First-principles data

a-InGaGeTe (atomic ratio In:Ga:Ge:Te = 6:5:17:72) by r²SCAN+rVV10 (remark: a learned potential made the glass) => ρ 5.488 g cm⁻³, Young's modulus (Y) 22.604 GPa, mean coordination 2.780, avg. bond length 2.731 angstrom, energy of formation from the elements -0.036 eV/atom
monoclinic Mo2WTi3B4 (#6) by r2SCAN => mass density 8.21 g cm⁻³, formation energy with respect to competing phases 23 meV/atom, cohesion energy 6.51 eV/atom, total DOS at the Fermi energy 0.27 per eV per atom
trigonal Rb3YB2O6 (#164) by r2SCAN => mass density 3.99 g cm⁻³, formation energy with respect to competing phases -17 meV/atom, cohesion energy 5.64 eV/atom
amorphous Si37Al33La30 oxide by r²SCAN+rVV10 (remark: a learned potential made the glass) => ρ 3.974 g cm⁻³, Young's modulus (Y) 82.085 GPa, mean cation coordination number 5.013, avg. bond length 2.057 angstrom, energy of formation from the elements -3.315 eV/atom
monoclinic FeLiI4 (#10), ferromagnetic (010) sheets with alternating magnetization by r²SCAN+rVV10 => mass density 4.955 g cm⁻³, mean NN distance 2.777 angstrom
tetragonal AlMnNi2 (#139) by r2SCAN => mass density 6.90 g cm⁻³
rhombohedral SnGeTe2 (#160) by r²SCAN+rVV10 => mass density 5.97 g cm⁻³, formation energy with respect to competing phases 18 meV/atom, cohesion energy 3.29 eV/atom
orthorhombic SnInCuSe4 (#74) by r2SCAN => mass density 6.01 g cm⁻³, formation energy with respect to competing phases 14 meV/atom, cohesion energy 3.30 eV/atom [measured: SnInCuSe4 (tetragonal): density 5.58 g/cm³ (calculated from X-ray cell)]
Ag3InGa2Se6 (I-4) by r²SCAN+rVV10 => mass density 5.71 g cm⁻³, formation energy with respect to competing phases 1 meV/atom, cohesion energy 3.38 eV/atom
monoclinic ZrMgTe3 (#12) by r²SCAN+rVV10 => mass density 5.15 g cm⁻³, formation energy with respect to competing phases 180 meV/atom, cohesion energy 3.93 eV/atom, total DOS at the Fermi energy 0.07 per eV per atom
GePb5C2 (P3m1) by PBEsol => mass density 9.343 g cm⁻³, mean NN distance 2.372 angstrom, unit cell dimension a 3.641 angstrom, lattice parameter c 17.54 angstrom, average first-shell bond length around the Pb site 2.820 angstrom
rhombohedral Sb2TeI (#166) by r²SCAN+rVV10 => mass density 5.87 g cm⁻³, formation energy with respect to competing phases 17 meV/atom, cohesion energy 2.57 eV/atom, total DOS at the Fermi energy 0.01 per eV per atom
a-Hf–Ta–O (20.1 at.% Hf, 11.3 at.% Ta and 68.6 at.% O) by r²SCAN+rVV10 (remark: a learned potential made the glass) => ρ 9.081 g cm⁻³, Young's modulus (Y) 134.952 GPa, mean cation coordination number 6.311, avg. bond length 2.068 angstrom, energy of formation from the elements -3.463 eV/atom
tetragonal Ga2Rh (#140) by PBEsol => mass density 8.598 g cm⁻³, mean NN distance 2.564 angstrom, unit cell dimension a 5.835 angstrom, lattice parameter c 5.499 angstrom, mean distance between the gallium site and the 15 closest atoms 2.999 angstrom
a-In–Ga–Zn–O (20.2 at.% In, 11.8 at.% Ga, 10.1 at.% Zn and 58 at.% O) by r²SCAN+rVV10 (remark: a learned potential made the glass) => ρ 6.19 g cm⁻³
monoclinic Ir5Mn (#10) by r²SCAN+rVV10 => mass density 20.15 g cm⁻³, formation energy with respect to competing phases 17 meV/atom, cohesion energy 7.00 eV/atom, total DOS at the Fermi energy 0.76 per eV per atom
amorphous Ge32Te50Se13S5 by r²SCAN+rVV10 (remark: a learned potential made the glass) => ρ 5.02 g cm⁻³
orthorhombic PdLu2O4 (#64) by r2SCAN => mass density 9.76 g cm⁻³, formation energy with respect to competing phases 36 meV/atom, cohesion energy 6.29 eV/atom
monoclinic Fe2Mn2Ho2Ge2CN (#12) by r2SCAN => mass density 8.36 g cm⁻³, formation energy with respect to competing phases 75 meV/atom, total DOS at the Fermi energy 0.25 per eV per atom
monoclinic Ta7OsNi12Te12 (#10) by r²SCAN+rVV10 => mass density 9.76 g cm⁻³, formation energy with respect to competing phases 65 meV/atom, cohesion energy 5.21 eV/atom, total DOS at the Fermi energy 0.45 per eV per atom
tetragonal AgFe2Ge (#139) by r2SCAN => mass density 8.18 g cm⁻³, formation energy with respect to competing phases 204 meV/atom, cohesion energy 3.87 eV/atom, total DOS at the Fermi energy 0.28 per eV per atom
rhombohedral SnZrN2 (#160) by r2SCAN => mass density 5.97 g cm⁻³, formation energy with respect to competing phases 299 meV/atom, cohesion energy 5.39 eV/atom
a-GeSiSbS (atomic ratio Ge:Si:Sb:S = 50:6:14:30) by r²SCAN+rVV10 (remark: a learned potential made the glass) => ρ 4.30 g cm⁻³
orthorhombic Mg2BaO3 (#71) by r2SCAN => mass density 4.90 g cm⁻³, formation energy with respect to competing phases 46 meV/atom, cohesion energy 5.19 eV/atom
rhombohedral SbCr2AlO6 (#146) by HSE06 => mass density 5.535 g cm⁻³, mean NN distance 1.970 angstrom, unit cell dimension a 5.147 angstrom, lattice parameter c 13.68 angstrom, mean distance between the antimony site and the 6 closest atoms 2.306 angstrom
monoclinic WLaO5 (#14) by r²SCAN+rVV10 => mass density 7.62 g cm⁻³, formation energy with respect to competing phases 102 meV/atom, cohesion energy 6.60 eV/atom
rhombohedral Pt6Ca9H (#148) by r2SCAN => mass density 6.89 g cm⁻³, cohesion energy 4.34 eV/atom, total DOS at the Fermi energy 0.364 per eV per atom
tetragonal CuRbGe2 (#131) by HSE06 (remark: doubtful: two programs disagree under PBEsol) => mass density 2.590 g cm⁻³, mean NN distance 2.658 angstrom, lattice parameter c 8.538 angstrom
Zn2C (Pn-3m) by r²SCAN+rVV10 => mass density 5.43 g cm⁻³, cohesion energy 3.12 eV/atom
Ca2LaNi (Cmcm) by r2SCAN => mass density 3.67 g cm⁻³
orthorhombic Zn3ScLa (#63) by r2SCAN => mass density 5.98 g cm⁻³
monoclinic Hf2ZnO5 (#9) by r2SCAN => mass density 8.32 g cm⁻³, formation energy with respect to competing phases 80 meV/atom, cohesion energy 6.73 eV/atom